Simulation summary

Crystal  Space group  Theory  Remark  Result
MgZnGeO4  P4122  DFT (r2SCAN)  -  max. phonon frequency 787 cm^-1; highest zone-center longitudinal optical phonon frequency 784 cm^-1; arithmetic mean of the phonon frequencies 389 cm^-1; ΘD from the first moment of the phonon DOS 746 K; largest frequency gap in the phonon band structure 116 cm^-1; zero-point energy 72.4 meV atom⁻¹
triclinic ZnMn2GaO6  P1  r2SCAN+U  may be too low, without LO-TO splitting  max. phonon frequency 680 cm^-1
orthorhombic SiSe  Imma  r2SCAN+rVV10  has imaginary modes; may be too low, without LO-TO splitting  max. phonon frequency 526 cm^-1
monoclinic C14H16N14Zn  C2/m  r2SCAN+rVV10  -  max. phonon frequency 3273 cm^-1; arithmetic mean of the phonon frequencies 1088 cm^-1; ΘD from the first moment of the phonon DOS 2087 K; largest frequency gap in the phonon band structure 891 cm^-1; zero-point energy 202.4 meV atom⁻¹; specific heat at constant volume at 298 K 0.962 J g⁻¹ K⁻¹
orthorhombic Nb3B4  Immm  DFT (r2SCAN)  -  max. phonon frequency 758 cm^-1; arithmetic mean of the phonon frequencies 432 cm^-1; ΘD from the first moment of the phonon DOS 829 K; largest frequency gap in the phonon band structure 159 cm^-1; zero-point energy 80.4 meV atom⁻¹; specific heat at constant volume at 298 K 0.376 J g⁻¹ K⁻¹
MAX-phase V2GeC  -  DFT (r2SCAN)  -  max. phonon frequency 665 cm^-1; arithmetic mean of the phonon frequencies 331 cm^-1; ΘD from the first moment of the phonon DOS 635 K; largest frequency gap in the phonon band structure 225 cm^-1; zero-point energy 61.6 meV atom⁻¹; specific heat at constant volume at 298 K 0.424 J g⁻¹ K⁻¹
LaAuO  P4/nmm  DFT (r2SCAN)  -  max. phonon frequency 533 cm^-1; highest zone-center longitudinal optical phonon frequency 532 cm^-1; arithmetic mean of the phonon frequencies 183 cm^-1; ΘD from the first moment of the phonon DOS 352 K; largest frequency gap in the phonon band structure 70 cm^-1; zero-point energy 34.1 meV atom⁻¹
rhombohedral Mg2TaMoO6  R3  r2SCAN+U  -  max. phonon frequency 793 cm^-1; highest zone-center longitudinal optical phonon frequency 788 cm^-1; arithmetic mean of the phonon frequencies 376 cm^-1; ΘD from the first moment of the phonon DOS 721 K; largest frequency gap in the phonon band structure 98 cm^-1; zero-point energy 69.9 meV atom⁻¹